Calculated properties

* CdSnSbAs (I212121), holes: r²SCAN+SOC (remark: The undoped crystal's own electrons and holes change the coefficient by 10 μV/K or more up to 10¹⁹ per cm³ at 300 K, up to 10¹⁹ at 600 K and up to 10²⁰ at 900 K, and the second set's often at heavier doping and lower temperature too. Those values, of which some even have their sign reversed, hang on the gap, and on giving electrons and holes the same relaxation time. r2SCAN usually makes a gap too narrow. HSE06 gives these bands a gap of 0.01 eV) highest power factor over relaxation time (300 K) 5.1 ×10¹⁰ W/(m K² s), highest power factor over relaxation time (600 K) 20 ×10¹⁰ W/(m K² s), highest power factor over relaxation time (900 K) 39 ×10¹⁰ W/(m K² s)
* tetracalcium phosphate (TTCP): r²SCAN gap slope with pressure 33.3 meV/GPa, computed gap slope with log volume -2.81 eV, computed least direct gap slope with log volume -2.78 eV, hydrostatic bulk modulus 84.4 GPa
* LaCuGa₂ (R3̄m), lattice fixed to that of LaAuGa₂: r²SCAN lowest optical phonon at the zone centre (negative if imaginary) 85.83 cm⁻¹
* c-boron arsenide, Pt_B, 1 out of 27: mBEEF (remark: doubtful) net spin moment of the cell 0.173 μB, largest spin moment on one atom 0.043 μB
* zinc-blende MgSe (F-43m): r²SCAN+rVV10 largest acousto-optic figure of merit for longitudinal sound 0.22 10⁻¹⁵ s³/kg, largest Brillouin figure n⁷p²/ρv 10.7 10⁻⁹ m² s/kg, change of the mean refractive index with pressure 1.04 10⁻³ per GPa, largest stress-optic coefficient 10.1 per TPa
* SrPtAs (I4₁md): r²SCAN unscreened plasma energy of free electrons 3.63 eV, least unscreened plasma energy over polarisations 3.23 eV, lowest plasmon 13.85 eV, plasmonic quality −ε1/ε2 at 633 nm 0.01, sunlight absorbed by an opaque piece 54 %, daylight through a 10 nm film 40 %
* Ni₃Ga₂Al₂ (R3̄m): r²SCAN formation energy -0.52 eV/atom
* YMg₅In₆ (Immm): r²SCAN plasma frequency 6.00 eV, rms Fermi velocity 9.15 ×10⁵ m/s, resistivity times mean free path 13.1 ×10⁻¹⁶ Ω m², lowest plasma frequency 5.70 eV, highest plasma frequency 6.22 eV, resistivity times mean free path along best axis 12.5 ×10⁻¹⁶ Ω m²
* TlZnVF₆ (Imma): r²SCAN+U electrons per atom (filled shells, V 3d) 2.9, band centre from the valence band top (filled shells, V 3d) -2.30 eV, electrons per atom (filled shells, F 2p) 5.7, band centre from the valence band top (filled shells, F 2p) -4.85 eV
* LiCe5Te8 (C2): r²SCAN+rVV10 formation energy -1.67 eV/atom
* Fd-3m YNi2(111) on Fddd Ag2SeO4(001): r²SCAN+rVV10 (remark: this method failed a lab check: work of separation) work of separation 4.62 J/m²
* VRuIrPt (Pmmm), lattice fixed to that of VFeIrPt: PBEsol+DMFT largest lasting moment of a d shell in the paramagnet 0.167 μB, largest instantaneous moment of a d shell 1.822 μB, mass enhancement of the quasiparticles 1.150
* CaV(PO4)2 (C2/m): r²SCAN+U bulk over shear modulus 1.42, longitudinal sound speed 7.01 km/s, transverse sound speed 4.23 km/s, mean sound speed 4.67 km/s, Debye temperature 609 K, minimum lattice thermal conductivity 1.6 W/(m K)
* PbCrO(BO₃) (Pnma): r²SCAN+U energy above hull 0.0 meV/atom, density 6.49 g/cm³, formation energy with spin-orbit coupling -2.211 eV/atom
* Ba₃In₄Bi₂ (C2/m): r²SCAN+rVV10 colour CIELAB (L*) 77, colour CIELAB (a*) -1, colour CIELAB (b*) -1, colour CIELAB (C*) 1
* NaP (P212121), Se on P's site, site 4a at 0.15 0.18 0.12, in the growth that favours it most: r²SCAN with HSE06 band edges formation energy with Fermi level in mid gap 2.05 eV